Calculated properties

orthorhombic As3 Sc1 Sr3 (space group Cmcm) | DFT (r2SCAN) | cell volume V (28 atoms): 845.3 Å³
orthorhombic Te1 Zn1 (space group Cmcm) | DFT (LDA) | volume of the conventional unit cell: 180.3 Å³ | number of formula units Z: 4 | volume per atom: 22.54 Å³
keatite (SiO2) | DFT (r2SCAN) | unit cell volume: 489.6 Å³ | number of formula units Z: 12
triclinic Al4 As2 Ga1 N3 (space group P1) | PET-OMat-S+D3(BJ) (machine-learned potential) | volume of the conventional unit cell: 144.9 Å³ | number of atoms in the cell: 10
W2S3Se (space group P3m1) | SevenNet-l3i5+D3(BJ) (machine-learned potential) | volume of the unit cell: 107.7 Å³ | number of atoms in the cell: 6 | volume per atom: 17.95 Å³
rhombohedral C1 K1 N1 O1 (space group R3m) | B3LYP | unit-cell volume (hexagonal axes): 247.8 Å³ | number of formula units Z: 3 | volume per atom: 20.65 Å³
orthorhombic Cl1 Li1 O4 (space group Pnma) | DFT (LDA) | unit cell volume (24 atoms): 261.8 Å³
CaAu4P2 (space group R-3m) | PET-MAD-S 1.6 (machine-learned potential) | unit cell volume (hexagonal axes, Z = 3): 400.4 Å³